Calculated properties

Task: estimate the r2SCAN shifted to the HSE06 gap result for LiAlSi in F-43m.
Answer: α at 589 nm (direct transitions only) 0.00 per μm and theoretical maximum power conversion efficiency of a 0.5 μm thick solar cell from direct absorption 1.5 %

Q: What does r2SCAN shifted to the HSE06 gap give for LiMgHgBi in F-43m, No. 216 (remark: The value of refractive_index_at_long_wavelengths lies beyond what a crystal can have, so it's doubtful)?
A: The α at 589 nm (direct transitions only) is 93 per μm and the theoretical maximum power conversion efficiency of a 0.5 μm thick solar cell from direct absorption is 0.4 %.

Task: estimate the r2SCAN+rVV10 shifted to the HSE06 gap result for Tl2PtCl6 in Fm-3m, No. 225.
Answer: α at 589 nm (direct transitions only) 0.00 per μm and theoretical maximum power conversion efficiency of a 0.5 μm thick solar cell from direct absorption 3.5 %

Task: estimate the r2SCAN+rVV10 shifted to the HSE06 gap result for Ba10Bi3Sb3 in P-62m, No. 189.
Answer: α at 589 nm (direct transitions only) 37 per μm